First-principles data

D022 VNi$_{3}$
functional: PBEsol
S(298.15 K): 106.80 J/(mol K)

MgCdS2 (P3m1)
functional: PBEsol
S(298.15 K): 125.40 J/(mol K)